DFT results

[r²SCAN shifted to the HSE06 gap] SnNa4Ge2S6 (C2): threshold energy for direct absorption of 1 per micrometer = 2.79 eV, computed optical absorption onset relative to Eg = 0.13 eV, threshold energy for direct absorption of 10 per micrometer = 2.94 eV, coefficient of direct absorption for 589 nm light = 0.00 per μm, ideal solar cell efficiency η (thickness L = 0.5 μm, direct absorption) = 6.7 %
[r²SCAN shifted to the HSE06 gap] potassium fluorozirconate (Cmcm): threshold energy for direct absorption of 1 per micrometer = 8.32 eV, computed optical absorption onset relative to Eg = 0.08 eV, threshold energy for direct absorption of 10 per micrometer = 8.89 eV, coefficient of direct absorption for 589 nm light = 0.00 per μm, ideal solar cell efficiency η (thickness L = 0.5 μm, direct absorption) = 0.0 %
[r²SCAN+rVV10 shifted to the HSE06 gap] C2H3O3PPb (R-3): threshold energy for direct absorption of 1 per micrometer = 5.25 eV, computed optical absorption onset relative to Eg = 0.18 eV, threshold energy for direct absorption of 10 per micrometer = 5.52 eV, coefficient of direct absorption for 589 nm light = 0.00 per μm, ideal solar cell efficiency η (thickness L = 0.5 μm, direct absorption) = 0.0 %
[r²SCAN shifted to the HSE06 gap] PuScO3 (Pnma): threshold energy for direct absorption of 1 per micrometer = 3.13 eV, computed optical absorption onset relative to Eg = 0.16 eV, threshold energy for direct absorption of 10 per micrometer = 3.45 eV, coefficient of direct absorption for 589 nm light = 0.00 per μm, ideal solar cell efficiency η (thickness L = 0.5 μm, direct absorption) = 3.3 %
[r²SCAN+rVV10 shifted to the HSE06 gap] Ba2SiSe4 (P2_1/c): threshold energy for direct absorption of 1 per micrometer = 3.25 eV, computed optical absorption onset relative to Eg = 0.11 eV, threshold energy for direct absorption of 10 per micrometer = 3.72 eV, coefficient of direct absorption for 589 nm light = 0.00 per μm, ideal solar cell efficiency η (thickness L = 0.5 μm, direct absorption) = 2.6 %
[r²SCAN+rVV10 shifted to the HSE06 gap] MgSeO3·6H2O (R3): threshold energy for direct absorption of 1 per micrometer = 6.74 eV, computed optical absorption onset relative to Eg = 0.07 eV, threshold energy for direct absorption of 10 per micrometer = 6.74 eV, coefficient of direct absorption for 589 nm light = 0.00 per μm, ideal solar cell efficiency η (thickness L = 0.5 μm, direct absorption) = 0.0 %
[r²SCAN shifted to the HSE06 gap] RbUO3Cl (P21/m): threshold energy for direct absorption of 1 per micrometer = 3.90 eV, computed optical absorption onset relative to Eg = 0.09 eV, threshold energy for direct absorption of 10 per micrometer = 4.26 eV, coefficient of direct absorption for 589 nm light = 0.00 per μm, ideal solar cell efficiency η (thickness L = 0.5 μm, direct absorption) = 0.1 %
[r²SCAN+rVV10 shifted to the HSE06 gap] C3H5F6FeN4O3P (P-1): threshold energy for direct absorption of 1 per micrometer = 3.26 eV, computed optical absorption onset relative to Eg = 0.02 eV, threshold energy for direct absorption of 10 per micrometer = 3.29 eV, coefficient of direct absorption for 589 nm light = 0.00 per μm, ideal solar cell efficiency η (thickness L = 0.5 μm, direct absorption) = 2.0 %
[r²SCAN shifted to the HSE06 gap] CaSr3N2Cl2 (Cm): threshold energy for direct absorption of 1 per micrometer = 3.07 eV, computed optical absorption onset relative to Eg = 0.05 eV, threshold energy for direct absorption of 10 per micrometer = 3.72 eV, coefficient of direct absorption for 589 nm light = 0.00 per μm, ideal solar cell efficiency η (thickness L = 0.5 μm, direct absorption) = 3.8 %
[r²SCAN+rVV10 shifted to the HSE06 gap] Cs3Pr2HoSe6 (C2/m) (remark: 4f levels left out): threshold energy for direct absorption of 1 per micrometer = 3.13 eV, computed optical absorption onset relative to Eg = 0.56 eV, threshold energy for direct absorption of 10 per micrometer = 3.25 eV, coefficient of direct absorption for 589 nm light = 0.00 per μm, ideal solar cell efficiency η (thickness L = 0.5 μm, direct absorption) = 2.8 %
[r²SCAN shifted to the HSE06 gap] Nb4Sr5O15 (P-3c1): threshold energy for direct absorption of 1 per micrometer = 4.58 eV, computed optical absorption onset relative to Eg = 0.19 eV, threshold energy for direct absorption of 10 per micrometer = 4.93 eV, coefficient of direct absorption for 589 nm light = 0.00 per μm, ideal solar cell efficiency η (thickness L = 0.5 μm, direct absorption) = 0.0 %
[r²SCAN+rVV10 shifted to the HSE06 gap] YSeI (Pmmn): threshold energy for direct absorption of 1 per micrometer = 3.52 eV, computed optical absorption onset relative to Eg = 0.46 eV, threshold energy for direct absorption of 10 per micrometer = 3.68 eV, coefficient of direct absorption for 589 nm light = 0.00 per μm, ideal solar cell efficiency η (thickness L = 0.5 μm, direct absorption) = 1.3 %